Computed values

We ran HSE on Ti3InN [Pm-3m] and found that its unit cell volume is 72.08 Å³ and its number of atoms in the cell is 5.
When ZnCdRh4O8 [F-43m] is calculated with r²SCAN, the unit cell volume is 654.8 Å³ and the number of formula units Z is 4.
When Cs2KPdAu [P63/mmc] is calculated with GGA-PBE, the unit cell volume (Z = 2) is 428.2 Å³.
When KTl(CO3)2 [R-3] is calculated with r2SCAN+rVV10, the unit cell volume (hexagonal axes, Z = 3) is 408.0 Å³.
We ran vdW-DF2 on columbite-type NiNb2O6 and found that its unit cell volume (36 atoms) is 432.4 Å³ and its volume per atom is 12.01 Å³.
We ran PET-OMat-S (machine-learned potential) on LaZnAl2Ge [I4mm] and found that its unit cell volume is 201.9 Å³ and its number of formula units Z is 2.
We ran HSE on LiZnSb [F-43m] and found that its unit cell volume (Z = 4) is 246.8 Å³.
When Li2W2O7 [P-1] is calculated with r²SCAN, the unit cell volume is 271.9 Å³ and the number of formula units Z is 2.
We ran GGA-PBEsol on CaH12O6Br2 [P321] and found that its unit cell volume is 219.2 Å³ and its number of atoms in the cell is 21.
When Ta2NbVS10 [Pm] is calculated with HSE06+D3, the unit cell volume is 392.3 Å³, the number of atoms in the cell is 14 and the volume per atom is 28.02 Å³.
We ran r2SCAN+rVV10 on Hf2S5 [Pmma] and found that its unit cell volume (Z = 6) is 905.1 Å³ and its volume per atom is 21.55 Å³.
When Cs2HgCl4 [Pnma] is calculated with GGA-PBE, the unit cell volume is 1107 Å³, the number of atoms in the cell is 28 and the volume per atom is 39.52 Å³.
We ran GFN1-xTB (tight binding) on TaMo2WSe8 [Pmm2] and found that its unit cell volume is 228.9 Å³ and its number of atoms in the cell is 12.
We ran MACE-MPA-0 (machine-learned potential) on Na4TiSiF12 [R-3m] and found that its unit cell volume (hexagonal axes, Z = 3) is 727.7 Å³ and its volume per atom is 13.48 Å³.
We ran r²SCAN on TiVMn4Al2 [P4/mmm] and found that its unit cell volume (8 atoms) is 111.8 Å³ and its volume per atom is 13.98 Å³.
When LaY3C8 [Immm] is calculated with r²SCAN, the unit cell volume (Z = 2) is 354.4 Å³.
We ran MACE-MPA-0 (machine-learned potential) on PtCo2Cu2Al5 [C2/m] and found that its unit cell volume is 276.2 Å³, its number of formula units Z is 2 and its volume per atom is 13.81 Å³.
We ran MACE-MPA-0+D3(BJ) (machine-learned potential) on Rb4Sr4AsPBi2 [I4mm] and found that its unit cell volume is 964.4 Å³ and its number of formula units Z is 2.
We ran PET-OMAD-S (machine-learned potential) on Ti4B3C [Pm] and found that its unit cell volume (8 atoms) is 79.90 Å³.
We ran r²SCAN on LuCu5 [P6/mmm] and found that its unit cell volume is 85.20 Å³ and its number of formula units Z is 1.
When rock-salt CdTe [Fm-3m] is calculated with r²SCAN, the unit cell volume is 225.7 Å³, the number of formula units Z is 4 and the volume per atom is 28.22 Å³.
When LaTeCl [Pnma] is calculated with HSE06+D3, the unit cell volume (Z = 4) is 323.6 Å³ and the volume per atom is 26.97 Å³.
When Ag4Cu [C2/c] is calculated with r²SCAN, the unit cell volume is 323.9 Å³ and the number of formula units Z is 4.
We ran r2SCAN+rVV10 on C18H12O14Yb2 [P-1] and found that its unit cell volume (46 atoms) is 481.2 Å³ and its volume per atom is 10.46 Å³.